Simulation summary

tetragonal Zr2CuAu in P4mm, tetragonal; r²SCAN; resistivity times mean free path along worst axis 15.9 ×10⁻¹⁶ Ω m²
rhombohedral MgPo(BO3)2 in R-3, rhombohedral; r²SCAN; mean Bader basin volume (Mg) 4.7 Å³; mean Bader basin volume (B) 1.5 Å³; mean Bader basin volume (Po) 15.2 Å³; mean Bader basin volume (O) 13.8 Å³
SrLa2Se3 in P-3m1; r2SCAN+rVV10; colour CIELAB (L*) 47; colour CIELAB (a*) -5; colour CIELAB (b*) 7; colour CIELAB (C*) 9
trigonal Mg2Pd3Sb in P-3m1, trigonal, under biaxial strain of -1.2% in the (0001) plane; GGA-PBEsol (remark: without LO-TO splitting); highest zone-center phonon 272 cm-1
orthorhombic TbErAg2Se4 in Cmm2, orthorhombic, small hole polaron; r²SCAN (remark: no self-trapped carrier was found); trapping energy 0.00 eV
RbSc(CO3)2 in C2/c; r2SCAN with spin–orbit coupling; valence spin splitting 0.00 meV; valence spin splitting coefficient α 0.00 eV Å; conduction spin splitting 0.00 meV; conduction spin splitting coefficient α 0.00 eV Å
orthorhombic WRh in Pmma, orthorhombic; r²SCAN; states at Fermi level with spin-orbit coupling 0.68 per eV per atom; cohesive energy with spin-orbit coupling 6.56 eV/atom
pyrite-type CdSe2 (511) surface; r2SCAN+rVV10; surface energy 0.53 J/m2
tetragonal La2Rh4GaGe3 in P-4m2, tetragonal; r²SCAN; permittivity at 633 nm (ε1) -0.36; permittivity at 633 nm (ε2) 14
Mg6IrPt2 in P-3m1; r²SCAN; interband ε2 (3 eV) 9.4; interband ε2 (5 eV) 5.3
monoclinic LiScOS in P21/c, monoclinic; r²SCAN; mean Bader basin volume (Li) 3.6 Å³; mean Bader basin volume (Sc) 9.2 Å³; mean Bader basin volume (O) 15.5 Å³; mean Bader basin volume (S) 31.1 Å³
tetragonal ZnInAlTe4 in I-4, tetragonal; r2SCAN+rVV10; quadrupole coupling size (In) 6.57 MHz; highest NQR line (In) 1.10 MHz; field gradient Vzz (Al) 0.089 ×10²¹ V/m²; field gradient's asymmetry (Al) 0.00; quadrupole coupling size (Al) 0.316 MHz; highest NQR line (Al) 0.095 MHz